orthorhombic YAcS3 (Pnma) | DFT-r2SCAN | formation enthalpy -2.48 eV/atom